Simulation summary

* Sc4SbS2 (Cmcm): r2SCAN meta-GGA unit-cell volume (Z = 4) 571.5 Å³, volume per atom 20.41 Å³
* KAuSe (Cmcm): HSE06 hybrid DFT unit-cell volume (12 atoms) 378.3 Å³
* BaPd3Si2 (C2/m): r2SCAN meta-GGA unit-cell volume 458.2 Å³, number of atoms in the cell 24
* Cd5Sn (R32): DFT (PBEsol) unit-cell volume (hexagonal axes) 394.2 Å³, number of formula units Z 3